Simulation summary

* Ti$_{3}$Ni$_{5}$P$_{4}$ [Pm]: r²SCAN unit-cell volume 144.0 Å³, number of formula units Z 1, volume per atom 12.00 Å³
* La4Bi3 [I-43d]: PET-OMat-S (machine-learned potential) unit-cell volume (Z = 4) 967.3 Å³
* GaAl$_{4}$N$_{2}$As$_{3}$ [I$\bar{4}$m2]: r²SCAN unit-cell volume 336.9 Å³, number of atoms in the cell 20
* TlBiCl$_{4}$ [Cmmm]: PBEsol unit-cell volume (Z = 2) 409.7 Å³
* 2H-YCuO2 [P63/mmc]: r²SCAN unit-cell volume 122.7 Å³, number of formula units Z 2
* Ag$_{3}$Po$_{2}$Cl$_{2}$ [C2/m]: r2SCAN+rVV10 unit-cell volume 355.6 Å³, number of atoms in the cell 14
* Ti$_{10}$Mn$_{8}$FeRu [I4/mmm]: r²SCAN (remark: doubtful) unit-cell volume 549.4 Å³, number of atoms in the cell 40
* Pd14CuIn [Amm2]: r²SCAN unit-cell volume (Z = 2) 481.0 Å³, volume per atom 15.03 Å³
* Ti4RhAg [P4/mmm]: WC unit-cell volume 95.36 Å³, number of formula units Z 1
* Li$_{2}$AuBi [Fm$\bar{3}$m]: PBE unit-cell volume (16 atoms) 298.2 Å³
* Cd$_{3}$SeTe$_{2}$ [I4/mmm]: PBEsol unit-cell volume (12 atoms) 307.0 Å³
* BaVS3 [Cmc21]: PBEsol unit-cell volume 416.6 Å³, number of formula units Z 4
* PbBi$_{2}$O$_{6}$ [P$\bar{3}$1m]: r²SCAN unit-cell volume 144.6 Å³, number of atoms in the cell 9
* InGa$_{2}$AlO$_{6}$ [Cm]: PBEsol+D3(BJ) unit-cell volume 223.0 Å³, number of formula units Z 2
* RaAlSiH [P3m1]: r²SCAN unit-cell volume (4 atoms) 90.12 Å³, volume per atom 22.53 Å³
* CuAl$_{2}$PSe$_{2}$ [I$\bar{4}$m2]: PET-OMat-S (machine-learned potential) unit-cell volume 260.1 Å³, number of atoms in the cell 12, volume per atom 21.67 Å³
* Be$_{2}$ZrSiN$_{4}$ [I$\bar{4}$2m]: r²SCAN unit-cell volume (Z = 2) 153.0 Å³, volume per atom 9.560 Å³
* YPtAl$_{5}$ [P4/mmm]: r²SCAN unit-cell volume 127.2 Å³, number of formula units Z 1, volume per atom 18.17 Å³
* TaMn$_{2}$Co$_{3}$ [Cmmm]: r²SCAN unit-cell volume (24 atoms) 305.5 Å³
* ZnHf2O5 [Pca21]: r²SCAN unit-cell volume 721.9 Å³, number of atoms in the cell 64, volume per atom 11.28 Å³
* AlInGa2S4Se2 [P1]: HSE06 unit-cell volume 243.8 Å³, number of atoms in the cell 10
* Ag$_{2}$AlGaTe$_{4}$ [I$\bar{4}$]: PET-MAD-S 1.6 (machine-learned potential) unit-cell volume (16 atoms) 491.7 Å³
* MgSiO$_{3}$ post-perovskite [Cmcm]: r²SCAN unit-cell volume (Z = 4) 162.1 Å³
* TaIr$_{3}$O$_{8}$ [R$\bar{3}$]: PBEsol unit-cell volume (hexagonal axes, Z = 3) 354.9 Å³
* Al$_{2}$PAs [I$\bar{4}$2d]: GFN1-xTB (tight binding) unit-cell volume 343.2 Å³, number of formula units Z 4
* PbSn [I-4m2]: optB88-vdW unit-cell volume 126.5 Å³, number of atoms in the cell 4
* SnSrTi$_{2}$O$_{6}$ [P4mm]: SevenNet-l3i5 (machine-learned potential) (remark: doubtful: it relaxed to a cell whose proportions differ from the given one's by over 8%) unit-cell volume (10 atoms) 136.1 Å³
* C [R$\bar{3}$m]: rVV10 unit-cell volume (hexagonal axes) 109.7 Å³, number of atoms in the cell 12
* CdPbSSe [R3m]: LDA unit-cell volume (hexagonal axes) 712.0 Å³, number of formula units Z 6, volume per atom 29.67 Å³
* CsKF$_{2}$ [P4/mmm]: PET-MAD-S 1.6 (machine-learned potential) unit-cell volume 94.63 Å³, number of formula units Z 1, volume per atom 23.66 Å³
* Ti$_{5}$GeSb$_{3}$ [P6$_{3}$/mcm]: r²SCAN unit-cell volume 322.6 Å³, number of atoms in the cell 18
* NaAg$_{4}$As$_{2}$ [R$\bar{3}$m]: PBEsol unit-cell volume (hexagonal axes) 409.3 Å³, number of formula units Z 3